PET-MAD-S 1.6 (machine-learned potential) predicts that Cs2KLa3Te3Se3 (P1) has a unit cell volume of 461.9 Å³ and a number of atoms in the cell of 12.

r²SCAN+D4 gives (C4H7N)2(Br2) (No. 2) a unit cell volume (26 atoms) of 289.9 Å³ and a volume per atom of 11.15 Å³.

r²SCAN+U predicts that NiSiTeO6 (No. 149) has a unit cell volume of 90.63 Å³ and a number of atoms in the cell of 9.

RPBE predicts that defect chalcopyrite zinc gallium selenide has a unit cell volume of 368.9 Å³ and a number of atoms in the cell of 14.

DFT (LDA) predicts that delta-tungsten carbide has a unit cell volume of 20.26 Å³, a number of atoms in the cell of 2 and a volume per atom of 10.13 Å³.

r²SCAN+rVV10 predicts that Sr2TeF2 (I4/mmm) has a unit cell volume (Z = 2) of 224.4 Å³ and a volume per atom of 22.44 Å³.

DFT (r2SCAN) gives MoWGe4 (No. 65) a unit cell volume of 180.6 Å³, a number of formula units Z of 2 and a volume per atom of 15.05 Å³.

DFT (r2SCAN) predicts that NbWC2 (No. 187) has a unit cell volume (Z = 1) of 50.61 Å³ and a volume per atom of 12.65 Å³.

DFT (r2SCAN) gives Sr2Fe4GeP3 (Amm2) a unit cell volume (20 atoms) of 332.2 Å³.

MACE-MPA-0 (machine-learned potential) predicts that Th2Pd (No. 140) has a unit cell volume (Z = 4) of 318.2 Å³.

DFT-PBEsol gives ordered CaAs0.25P2.75 (No. 1) a unit cell volume of 337.1 Å³ and a number of atoms in the cell of 16.

DFT (r2SCAN) predicts that Ba3PaRu2O9 (No. 164) has a unit cell volume of 213.5 Å³, a number of formula units Z of 1 and a volume per atom of 14.23 Å³.

MACE-MPA-0 (machine-learned potential) gives Ag3AuSn4Sb4 (P-43m) a unit cell volume (12 atoms) of 327.0 Å³.

r²SCAN+rVV10 gives NaLiNpBr6 (No. 163) a unit cell volume (Z = 2) of 537.5 Å³.

PBE+U predicts that K2GdCdSb2 (No. 26) has a unit cell volume (12 atoms) of 386.9 Å³.

GFN1-xTB (tight binding) gives WMo3Se8 (P-6m2) (remark: doubtful: it relaxed to a cell whose proportions differ from the given one's by over 8%) a unit cell volume of 237.0 Å³, a number of formula units Z of 1 and a volume per atom of 19.75 Å³.

DFT (r2SCAN) predicts that ZrFe4Si2 (No. 58) has a unit cell volume (Z = 2) of 188.0 Å³.

DFT (r2SCAN) predicts that Hf3TiC2N2 (Pmm2) has a unit cell volume of 92.60 Å³ and a number of formula units Z of 1.

optB88-vdW+U gives CdNi2Br6 (No. 162) a unit cell volume of 234.2 Å³ and a number of atoms in the cell of 9.

PET-MAD-S 1.6 (machine-learned potential) gives Cd6SSe5 (No. 65) a unit cell volume (Z = 2) of 539.4 Å³.

DFT-PBEsol gives ordered Zr0.75Ti0.25C (No. 221) a unit cell volume (8 atoms) of 96.94 Å³.

HISS predicts that ordered FrBa0.5Sr0.5F3 (No. 225) has a unit cell volume (40 atoms) of 961.6 Å³.

rigid-ion Morse (force field) predicts that zirconium silicate (No. 109) has a unit cell volume of 257.5 Å³ and a number of formula units Z of 4.

DFT (r2SCAN) gives AgAsO3 (No. 12) a unit cell volume (Z = 4) of 244.0 Å³.

PET-OMAD-S (machine-learned potential) predicts that Al3P2As (P3m1) has a unit cell volume (6 atoms) of 127.4 Å³ and a volume per atom of 21.24 Å³.

DFT (r2SCAN) predicts that Mg5Ag2In2 (No. 64) has a unit cell volume (36 atoms) of 799.9 Å³.

DFT (r2SCAN) gives wurtzite zinc sulphide a unit cell volume of 78.20 Å³ and a number of atoms in the cell of 4.

DFT (r2SCAN) gives Sr4Ca4Mg3Ag (No. 1) a unit cell volume (12 atoms) of 478.9 Å³.

DFT-PBEsol predicts that B3P2N (No. 156) has a unit cell volume (Z = 2) of 115.9 Å³.

SevenNet-l3i5 (machine-learned potential) predicts that MnP-type IrSi (Pnma) has a unit cell volume of 114.6 Å³, a number of formula units Z of 4 and a volume per atom of 14.32 Å³.

r²SCAN+U predicts that PaPu4O10 (No. 87) has a unit cell volume of 399.6 Å³ and a number of formula units Z of 2.

CHGNet 0.3.0 (machine-learned potential) predicts that lithium tantalate (No. 127) has a unit cell volume of 116.9 Å³, a number of formula units Z of 2 and a volume per atom of 11.69 Å³.